DFT results

With r²SCAN, we obtain for a neutral Fe vacancy defect (VFe) in tetragonal FeNiPt6 [P4/mmm] a M_tot(with vacancy) − M_tot(pristine) of -3.64 Bohr magnetons. With r²SCAN, we obtain for a neutral Cu vacancy defect (VCu) in triclinic Cu2InAlSe3S [P1] a M_tot(with vacancy) − M_tot(pristine) of 0.00 Bohr magnetons. Calculations on a neutral Te vacancy in Sn3Te4 [R-3m] with r2SCAN+rVV10 yield a M_tot(with vacancy) − M_tot(pristine) of 0.00 Bohr magnetons.